At the r²SCAN+rVV10 level, monoclinic CaCuSbTe3 [P21/m] shows a theoretical direct band gap with SOC of 0.62 eV.

According to GGA-PBEsol, tetragonal PbSnSTe [P4/mmm] has a theoretical band gap E_g of 0.0 eV.

At the r²SCAN level, the rhombohedral Na2Ta4O11 (10-14) surface [R-3c] (terminated by O over Na, from the bulk band edges) shows a surface electron affinity (EA) of 3.6 eV.

According to TM, cubic LiYRhAs [F-43m] has a theoretical band gap E_g of 0.6 eV.

According to TPSS, PtS [P42/mmc] (-1.6% biaxial strain in the (110) plane) has a theoretical minimum direct energy gap of 0.775 eV. In the lab, unstrained PtS (P42/mmc) shows an optical gap of 0.8 eV (298 K).

According to LDA, Sc2Cu6Ge [C2/m] (at 9 GPa) has a mean density of states in a window of roughly ±0.2 eV centred on E_F of 0.515 states/eV per atom.

At the r²SCAN level, monoclinic Au7Ga3Sn [C2/m] shows a formation energy per atom of 0.0 eV atom⁻¹.

According to r²SCAN+rVV10, Fr2NaLaCl6 [Fm-3m] has a theoretical minimum direct band gap of 5.36 eV, a theoretical fundamental gap including spin–orbit effects of 5.29 eV and a theoretical direct band gap with SOC of 5.29 eV.